Formula  Symmetry  Theory  Result
As2LaLi3  P-3m1  PET-OMat-S (machine-learned potential)  cell volume V (Z = 1) 115.8 Å³; volume per atom 19.30 Å³
CdHg3S2Te2  Cmm2  DFT (r2SCAN)  cell volume V 488.4 Å³; number of formula units Z 2